Computed values

| Compound | Space group | Theory | Remark | Result |
|---|---|---|---|---|
| NaRb₂As | Cmcm | r2SCAN meta-GGA | - | volume of the conventional unit cell 575.0 Å³; number of atoms in the cell 16 |
| ThK₄O₄ | C2/m | r2SCAN meta-GGA | - | volume of the unit cell 375.7 Å³; number of formula units Z 2; volume per atom 20.87 Å³ |
| PtPdFe₂Te₈ | C2/m | MACE-MPA-0 (machine-learned potential) | - | conventional cell volume (Z = 2) 613.2 Å³ |
| ZnYPS | R3̄m | DFT-LDA | - | cell volume V (hexagonal axes, 24 atoms) 489.1 Å³ |
| InN | P-6m2 | PET-OMat-S (machine-learned potential) | - | cell volume V 27.14 Å³; number of atoms in the cell 2 |
| 1T-zirconium disulfide | - | B3LYP | it relaxed far from the starting structure | unit cell volume (3 atoms) 109.1 Å³ |
| CsPtPb | F-43m | r2SCAN meta-GGA | - | unit cell volume 1897 Å³; number of atoms in the cell 48 |
| HfNi6Zn | P-6m2 | DFT (PBEsol) | - | cell volume V 94.01 Å³; number of formula units Z 1 |
| MoW₂Ta₃ | P4/mmm | rev-vdW-DF2 | - | unit cell volume (6 atoms) 100.3 Å³; volume per atom 16.71 Å³ |
| Rh₅Cr₂ | C2/c | DFT (PBEsol) | - | volume of the unit cell (28 atoms) 360.5 Å³; volume per atom 12.88 Å³ |
| V₃Ca₂Sr₃O₁₃ | P2₁/m | r²SCAN+U | - | unit cell volume (42 atoms) 616.6 Å³ |
| Ni₁₂LaB₆ | Cmc2₁ | vdW-DF3-opt2 | - | cell volume V (Z = 4) 777.5 Å³ |
| ZrSc₂CoO₆ | P1̄ | r²SCAN+U | - | unit cell volume (Z = 2) 236.8 Å³ |
| LuPb2 | P6222 | r2SCAN meta-GGA | - | unit-cell volume 248.0 Å³; number of atoms in the cell 9 |
| Cu₂RuZr | P4/mmm | AM05 | - | volume of the conventional unit cell (4 atoms) 56.40 Å³ |
| Cd₄Se₃S | P4̄3m | PBE+D3(BJ)+U | - | volume of the conventional unit cell 222.3 Å³; number of atoms in the cell 8 |